formula  space group  method  energy separation ΔE to the next valence band [eV]
Cs4Cd3F10  I4/mmm  r²SCAN  0.00